r²SCAN run on Sr2TiSiN4 in Pca21 finished: volume of the unit cell = 922.2 Å³, number of atoms in the cell = 64, volume per atom = 14.41 Å³
r²SCAN run on Mg2Ta7V2Be32C26 in No. 160 finished: volume of the unit cell (hexagonal axes, Z = 3) = 1689 Å³
r²SCAN run on ScTiN2 in No. 123 finished: volume of the unit cell = 41.32 Å³, number of atoms in the cell = 4
r²SCAN+rVV10 run on Ca2ZrO3 in No. 194 finished: volume of the unit cell = 153.2 Å³, number of formula units Z = 2